DFT results

SrPbMgH6 (P3m1, no. 156) by DFT-PBEsol → cell volume 106.6 Å³, number of atoms in the cell 9
CeIr2B2 (Fddd) by DFT-r2SCAN → volume of the conventional unit cell 602.4 Å³, number of formula units Z 8, volume per atom 15.06 Å³